compound, space group, method, result
orthorhombic Sc2Te2Se, Pbcn, r2SCAN+rVV10, unit cell volume 549.4 Å³; number of formula units Z 4; volume per atom 27.47 Å³
Co6BGe2, P-62m, PET-OMat-S (machine-learned potential), unit cell volume (9 atoms) 97.56 Å³
tetragonal Pt3FeCo4, I4/mmm, PBEsol, unit cell volume 199.9 Å³; number of atoms in the cell 16
monoclinic ReWVNb3B4, Pm, r²SCAN, volume of the conventional unit cell 117.0 Å³; number of atoms in the cell 10
chalcopyrite InLiTe2, I-42d, r2SCAN+rVV10, unit cell volume (Z = 4) 524.5 Å³; volume per atom 32.78 Å³
La2Fe2Al2C, C2/m, HISS, unit cell volume (Z = 2) 266.5 Å³
rhombohedral Sb4Al3PAs6, R3m, r2SCAN+D3(BJ), conventional cell volume (hexagonal axes) 1213 Å³; number of formula units Z 3
RbTl2Tb3S6, C2/m, PBEsol, volume of the conventional unit cell 615.4 Å³; number of formula units Z 2
monoclinic K2TeCl6, P2_1/c, r2SCAN+rVV10, unit cell volume (Z = 2) 511.4 Å³
AgBi16Zr15O56, P1, r²SCAN, cell volume 1305 Å³; number of atoms in the cell 88
SrNi4Sn2, I4/mcm, r²SCAN, volume of the conventional unit cell (28 atoms) 474.3 Å³
tetragonal AlFeLa2O6, P4/mmm, SevenNet-0 (machine-learned potential), unit cell volume (Z = 1) 116.9 Å³; volume per atom 11.69 Å³
triclinic C12H12Cl2N2O4S, P-1, r2SCAN+rVV10, volume of the unit cell 659.3 Å³; number of formula units Z 2
CsCl-type CaTe, -, HSE06, unit-cell volume (Z = 1) 60.08 Å³
cubic Mg3Dy, Fm-3m, r²SCAN, volume of the conventional unit cell 386.4 Å³; number of formula units Z 4
rhombohedral Ga2IrNi4Li3, R-3m, r²SCAN, "unit cell volume (hexagonal axes, Z = 3) 340.5 Å³"
orthorhombic MoNbI8, Ccc2, r2SCAN+rVV10, unit cell volume 1494 Å³; number of atoms in the cell 40
orthorhombic Al5GaAs6, Pmm2, PBE, unit cell volume (Z = 1) 283.0 Å³
rocksalt HgSe, -, mBEEF, unit cell volume 188.9 Å³; number of formula units Z 4; volume per atom 23.61 Å³
triclinic WAg2O4, P1, r²SCAN, volume of the conventional unit cell (Z = 2) 209.0 Å³
rhombohedral Bi2Sb2S3Se3, R3m, r2SCAN+D3(BJ), "volume of the conventional unit cell (hexagonal axes, 30 atoms) 797.6 Å³; volume per atom 26.59 Å³"
hexagonal TiGe, P6_3/mmc, rSCAN, unit cell volume 85.06 Å³; number of formula units Z 2
AsSbSeTe2, C2/m, LDA, volume of the conventional unit cell (20 atoms) 553.2 Å³
orthorhombic VNbCN, Pmm2, PBE, volume of the conventional unit cell 40.51 Å³; number of formula units Z 1
hexagonal NbCuSe2, P6_3mc, r2SCAN+rVV10, unit cell volume 149.0 Å³; number of atoms in the cell 8; volume per atom 18.62 Å³
SrCa2WN4, Pbca, r²SCAN, cell volume (Z = 8) 1067 Å³
hexagonal ZnAgCd, P-6m2, PET-MAD-S 1.6 (machine-learned potential), unit-cell volume (Z = 1) 52.46 Å³
rhombohedral Mo4RhCr3Cu6O24, R-3, r2SCANh, "volume of the unit cell (hexagonal axes, 114 atoms) 1180 Å³"
monoclinic B4C, Cm, r²SCAN, cell volume V (Z = 6) 216.6 Å³
InAlGa2O6, R3, SevenNet-l3i5 (machine-learned potential), "cell volume V (hexagonal axes, 30 atoms) 314.2 Å³; volume per atom 10.47 Å³"
orthorhombic Ga4Cu3Hf2, Cmce, r²SCAN, unit cell volume (36 atoms) 544.3 Å³
tetragonal PdNb5, P4/mmm, r²SCAN, volume of the unit cell 105.2 Å³; number of atoms in the cell 6